DFT results

compound & symmetry & case & functional & result \\
\hline
tetragonal NaPt$_{4}$Ga$_{2}$ & P4$_{2}$/mnm, No. 136 & (110) facet & r2SCAN & surface energy 1.37 J/m2 \\
monoclinic C$_{6}$H$_{6}$CuN$_{2}$O$_{4}$ & C2/c, No. 15 & - & r2SCAN+rVV10 & rms displacement at 298 K (Cu, a) 0.107 Å; rms displacement at 298 K (Cu, b) 0.108 Å; rms displacement at 298 K (Cu, c) 0.119 Å; rms displacement at 298 K (C, a) 0.122 Å; rms displacement at 298 K (C, b) 0.117 Å; rms displacement at 298 K (C, c) 0.158 Å \\
film of cubic SrF$_{2}$(111) on cubic CsPbF$_{3}$(100) & - & - & r2SCAN+rVV10 & work of separation 0.417 J/m²; shortest distance across 2.54 Å; interface dipole 1.60 eV \\
triclinic C$_{16}$H$_{32}$N$_{4}$O$_{8}$S$_{2}$ & P$\bar{1}$, No. 2 & - & r2SCAN+rVV10 shifted to the HSE06 gap & onset of direct absorption at 1 per μm 4.10 eV; computed onset above band gap 0.01 eV; onset of direct absorption at 10 per μm 4.10 eV; direct absorption at 589 nm 0.00 per μm; efficiency of an ideal solar cell 0.5 μm thick by direct absorption 0.0 % \\